First-principles data

According to r2SCAN with spin–orbit coupling, Ca2RhO4 [Cmmm] has a magnetic anisotropy constant of 9.57 MJ/m³ and a magnetic anisotropy energy of 5.9 meV per magnetic atom. According to r2SCAN with spin–orbit coupling, KMn(SO4)2 [C2/m] has a magnetic anisotropy constant of 0.68 MJ/m³ and a magnetic anisotropy energy of 0.72 meV per magnetic atom. At the r2SCAN with spin–orbit coupling level, Cr6GaAs [R-3] shows a magnetic anisotropy constant of 0.56 MJ/m³ and a magnetic anisotropy energy of 0.068 meV per magnetic atom. At the r2SCAN with spin–orbit coupling level, Y2Ni16Zn [R3m] shows a magnetic anisotropy constant of 0.56 MJ/m³, a magnetic anisotropy field of 3.9 T, a magnetic hardness parameter of 2.34, a bound on the energy product of 26 kJ/m³ and a spin magnetisation of 0.36 T. At the r2SCAN with spin–orbit coupling level, WCo5Al4 [P4/mmm] shows a magnetic anisotropy constant of 0.54 MJ/m³ and a magnetic anisotropy energy of 0.080 meV per magnetic atom. According to r2SCAN with spin–orbit coupling, Co3Rh4 [I4/mmm] has a magnetic anisotropy constant of 1.61 MJ/m³, a magnetic anisotropy energy of 0.30 meV per magnetic atom, a magnetic anisotropy field of 3.1 T, a magnetic hardness parameter of 1.10, a bound on the energy product of 335 kJ/m³ and a spin magnetisation of 1.30 T. According to r2SCAN with spin–orbit coupling, Fe4Al3Ge [P4/mmm] has a magnetic anisotropy constant of 1.48 MJ/m³ and a magnetic anisotropy energy of 0.23 meV per magnetic atom. At the r2SCAN with spin–orbit coupling level, spinel Lu2MnS4 shows a magnetic anisotropy constant of 0.034 MJ/m³ and a magnetic anisotropy energy of 0.034 meV per magnetic atom. At the r2SCAN with spin–orbit coupling level, Y3HfCo8 [R3m] shows a magnetic anisotropy constant of 1.10 MJ/m³, a magnetic anisotropy energy of 0.15 meV per magnetic atom, a magnetic anisotropy field of 5.2 T, a magnetic hardness parameter of 2.22, a bound on the energy product of 56 kJ/m³ and a spin magnetisation of 0.53 T. According to r2SCAN with spin–orbit coupling, ScW2Fe9 [R-3m] has a magnetic anisotropy constant of -3.32 MJ/m³, a magnetic anisotropy energy of -0.36 meV per magnetic atom and a spin magnetisation of 1.48 T. At the r2SCAN with spin–orbit coupling level, Mn(C4H4N2)2(SeCN)2 [C2/m] shows a magnetic anisotropy constant of 0.041 MJ/m³ and a magnetic anisotropy energy of 0.085 meV per magnetic atom. At the r2SCAN with spin–orbit coupling level, Ti4InBi [Cmmm] shows a magnetic anisotropy constant of 0.077 MJ/m³ and a magnetic anisotropy energy of 0.014 meV per magnetic atom. At the r2SCAN with spin–orbit coupling level, Cs2TlFeF6 [Fm-3m] shows a magnetic anisotropy constant of -0.028 MJ/m³ and a magnetic anisotropy energy of -0.035 meV per magnetic atom. At the r2SCAN with spin–orbit coupling level, MnReF6 [R-3] shows a magnetic anisotropy constant of -3.54 MJ/m³, a magnetic anisotropy energy of -1.3 meV per magnetic atom and a spin magnetisation of 0.21 T. At the r2SCAN with spin–orbit coupling level, SrFeIrAs2 [I-4m2] shows a magnetic anisotropy constant of 13.7 MJ/m³ and a magnetic anisotropy energy of 8.5 meV per magnetic atom. According to r2SCAN with spin–orbit coupling, Y2CoAgC [P4/mmm] has a magnetic anisotropy constant of 0.30 MJ/m³.